With r2SCAN+U, we obtain for rhombohedral He2MgNiF6 in R-3 a volume of the conventional unit cell (hexagonal axes, 30 atoms) of 318.0 Å³.
Calculations on monoclinic Hg2PdK2Cl8 in C2/m with r2SCAN meta-GGA yield a unit cell volume of 701.1 Å³ and a number of atoms in the cell of 26.
Calculations on trigonal InAg2Au in P-3m1 with PET-MAD-S 1.6 (machine-learned potential) yield a cell volume V of 75.18 Å³, a number of atoms in the cell of 4 and a volume per atom of 18.79 Å³.
With HSE06+D3, we obtain for orthorhombic BHSe in Pnnm a unit cell volume (12 atoms) of 154.2 Å³.